w-BN (space group P63mc) was studied in r²SCAN+D4, where its conventional cell volume equals 23.45 Å³ and its number of formula units Z equals 2. rhombohedral BaTiO₃ was studied in DFT (PBE), where its volume of the conventional unit cell (hexagonal axes, 15 atoms) equals 200.8 Å³ and its volume per atom equals 13.38 Å³. Within r2SCAN meta-GGA, TiP (space group Fm3̄m, No. 225) is found to have a conventional cell volume of 123.8 Å³ and a number of atoms in the cell of 8. NaPbAuS₂ (space group P2/c, No. 13) was studied in r²SCAN+rVV10, where its unit cell volume equals 244.1 Å³, its number of formula units Z equals 2 and its volume per atom equals 24.41 Å³. Ta₄VCN₄ (space group P3m1, No. 156) was studied in DFT (PBEsol), where its cell volume V (10 atoms) equals 103.4 Å³ and its volume per atom equals 10.34 Å³. MgZr₂O₅ (space group Cmcm, No. 63) was studied in r²SCAN+rVV10, where its cell volume (Z = 4) equals 428.5 Å³ and its volume per atom equals 13.39 Å³. Within SevenNet-l3i5 (machine-learned potential), FeCoSi2 (space group P21) is found to have a conventional cell volume (Z = 2) of 87.58 Å³. Al₅GaN₆ (space group P3m1, No. 156) was studied in PET-OMAD-S (machine-learned potential), where its conventional cell volume (12 atoms) equals 127.4 Å³. Hf₂TiNbO (space group P4/mmm, No. 123) was studied in r2SCAN meta-GGA, where its unit cell volume (Z = 1) equals 82.25 Å³. In₂AlAs₂Sb (space group Cm, No. 8) was studied in PET-OMAD-S (machine-learned potential), where its unit cell volume (Z = 2) equals 338.7 Å³. Within PET-OMat-S (machine-learned potential), Ga5AlP4As2 (space group P3m1) is found to have a cell volume of 266.1 Å³ and a number of formula units Z of 1. Zr₂Fe₃W (space group R3̄m, No. 166) was studied in DFT (PBEsol), where its unit-cell volume (hexagonal axes, 18 atoms) equals 262.3 Å³ and its volume per atom equals 14.57 Å³. BaTiF6 (space group R-3m) was studied in DFT (PBEsol), where its volume of the unit cell (hexagonal axes, Z = 3) equals 337.7 Å³. CoNi₃Ge₂Si₂ (space group Pmm2, No. 25) was studied in DFT (PBEsol), where its cell volume V equals 191.0 Å³ and its number of atoms in the cell equals 16. Within Stillinger-Weber (force field), ZnHg₄SeTe₄ (space group Imm2, No. 44) is found to have a unit cell volume of 628.5 Å³ and a number of formula units Z of 2. Within r²SCAN+U+rVV10, LiNiPO₄·3H₂O (space group P3, No. 143) is found to have a unit-cell volume of 125.8 Å³, a number of formula units Z of 1 and a volume per atom of 7.860 Å³.